formula; space group; case; lab value; functional; remark; result
Zr3V3Ir2; Pmm2; -; -; HSE06; -; mean atomic volume 16.5 Å^3/atom
Hg₃GeS₂Se₂; #65; -; -; r2SCAN; -; electronic density of states near the Fermi level (within about 0.2 eV) 0.232 states/eV per atom
Hf₂FeGe₂; #12; -; -; r2SCAN; with spin-orbit coupling; decomposition energy (negative if stable) 41 meV atom⁻¹
Ba₂HoReO₆; #225; -; -; r2SCAN; With all its spins parallel, the crystal lies 7.6 meV per spin above this order in r2SCAN, which is far more than in the model. So its spins don't follow the model, and none of these values can be relied on; mean atomic spin moment of rhenium including its induced spin density 1.86 μ_B
Mg₄SiGeO₈; #216; -; -; PBEsol; -; "lowest Γ-point phonon frequency excluding acoustic modes (imaginary reported as negative) 196.5 cm^-1; average electronic part of the relative permittivity 3.270; long-wavelength index of refraction (isotropic average) 1.808; linear birefringence (e-ray index minus o-ray index) 0.000"
InSnBi; I41md; -; -; r2SCAN+rVV10; -; "G 19 GPa; Young's modulus 50 GPa"
VOF; #62; -; -; r2SCAN+U; -; magnetization 0.78 T
Ti₃GeO; #63; -; -; r2SCAN; -; "G 86 GPa; Young's modulus 223 GPa"
BaCaGe; Pnma; at 300 K; -; r2SCAN; -; "cubic anharmonic force as a percentage of the harmonic force at classical thermal displacements 19; percentage of the inverse lifetime of heat-carrying phonons due to four-phonon collisions 7; percentage contribution of tunneling to thermal conductivity 8"
Sr₂BiV₃O₁₁; #2; H at an interstitial site (Hᵢ); -; r2SCAN with HSE06 band edges; -; "number of unpaired electrons per defect of charge +1 0.00; number of unpaired electrons per defect of charge 0 1; number of unpaired electrons per defect of charge -1 0.00"
cubic ZnS (100)/tetragonal AgTcO₄ (001) heterointerface; -; -; -; r2SCAN+rVV10 with HSE06 band edges; -; "valence band step from AgTcO₄ to ZnS 1.36 eV; conduction band step from AgTcO₄ to ZnS 2.25 eV"
LuNi₂B₂C; #139; -; a = 3.463 Å (298 K); HSE06+D3; -; "a 3.428 Å; unit-cell edge length c 10.270 Å"
Hf₂Zr; #63; -; -; r2SCAN; -; "Hf 5d partial density of states at the Fermi level per eV per Hf atom 0.51; Zr 4d partial density of states at the Fermi level per eV per Zr atom 0.65"
Zr35TiNi11BiN12; Pmm2; (101) surface, no spin; -; r2SCAN; -; surface energy per unit area 1.68 J/m2
Ba4Pt3Au; Pmm2; -; -; r2SCAN; -; bulk elastic modulus 44 GPa
CaMg₄; #71; -; -; r2SCAN; -; "spectral extent of optical hyperbolicity 0.00 eV; average interband contribution to Im(ε) in the 800–2500 nm range 44"
BiAsO₄; #141; -; -; HSE06; doubtful: two programs disagree under PBEsol; calculated min. direct gap 4.932 eV
CrFe5Al4; P4/mmm; -; -; PBEsol; -; magnetization M 0.13 μB per atom
Pb₅S₂SeTe₂; #107; biaxially strained by +2% in the (110) plane; -; r2SCAN; doubtful; hole effective mass (harmonic mean over directions) 0.347 m_0
Ti₂Mn₄Al₃C₃; #15; -; -; r2SCAN; -; "Bader partial charge averaged over Ti sites 1.47 e; Bader partial charge averaged over Mn sites 0.36 e; Bader partial charge averaged over Al sites 0.08 e; Bader partial charge averaged over C sites -1.53 e"
Ca2NiRh; R3m; -; -; r2SCAN+rVV10; -; E_f -0.20 eV atom⁻¹
Cs₂PbO₂; #2; -; -; r2SCAN+rVV10 shifted to the HSE06 gap; -; "calculated absorption onset energy minus bandgap 0.48 eV; direct-transition absorption onset at α = 10 × 10⁴ cm⁻¹ 3.74 eV; α_dir(589 nm) 0.00 per μm; ideal PCE at 0.5 μm absorber thickness (direct transitions only) 3.0 %"
Ca₂LuSbO₆; #12; -; -; r2SCAN; doubtful; hole effective mass (harmonic mean over directions) 1.635 m_0
(11-20)-oriented Cd₂Zn₃S₂Te₃ surface; #160; 4.2 Å thick layer; -; HSE06; -; surface energy per unit area 0.17 J/m2
SrRuIrSi₂; #119; -; -; r2SCAN; -; average interband contribution to Im(ε) in the 800–2500 nm range 14
Sr₃Ni₆As₂P₄; #71; -; -; r2SCAN; -; "imaginary part of the interband dielectric function at 0.5 eV 61; imaginary part of the interband dielectric function at 0.75 eV 37; imaginary part of the interband dielectric function at 1 eV 21; imaginary part of the interband dielectric function at 1.25 eV 12; imaginary part of the interband dielectric function at 1.5 eV 9.2; imaginary part of the interband dielectric function at 2 eV 5.6"
antifluorite Ir₂P (110)/cubic ScPdSb (110) interface; -; -; -; r2SCAN+rVV10; -; "shortest distance across the interface 2.43 Å; interface dipole barrier 1.03 eV"
Nb₃Cr₈Si₈; #62; -; -; r2SCAN; -; "Nb 4d partial density of states at the Fermi level per eV per Nb atom 0.65; Cr 3d partial density of states at the Fermi level per eV per Cr atom 0.92; Si 3p partial density of states at the Fermi level per eV per Si atom 0.11"
TiMnTe₄; #164; -; -; rVV10; -; lowest Γ-point phonon frequency excluding acoustic modes (imaginary reported as negative) 24.73 cm^-1
KHS; #11; -; -; r2SCAN+D3(BJ); -; "lowest Γ-point phonon frequency excluding acoustic modes (imaginary reported as negative) 54.95 cm^-1; average electronic part of the relative permittivity 2.755; long-wavelength index of refraction (isotropic average) 1.660"
HoCuAl; #189; -; -; r2SCAN; -; "V_zz at the Al nucleus 0.62 ×10²¹ V/m²; quadrupole asymmetry parameter for aluminum 0.02; modulus of the aluminum nuclear quadrupole coupling e²Qq/h 2.19 MHz; highest-frequency Al NQR line 0.657 MHz"
ordered Al₁.₇₅In₀.₂₅O₃; #6; -; -; r2SCAN; without LO-TO splitting; highest optical phonon frequency at Γ 923 cm^-1